At the r²SCAN+U level, BiFeCr2O8 (#12) shows a nearest-neighbour Cr–O distance of 1.81 Å, a nearest-neighbour Fe–O distance of 1.97 Å and a nearest-neighbour Bi–O distance of 2.08 Å.

At the DFT (PBEsol) level, LaScIr (#129) shows a formation energy from the elements of -0.65 eV per atom.